Calculations on BaCu2SiS4 (No. 23) with DFT (r2SCAN) (remark: has imaginary modes) yield a most imaginary phonon frequency of -32 cm⁻¹, a maximum phonon frequency of 526 cm⁻¹ and a highest zone-centre LO frequency of 526 cm⁻¹.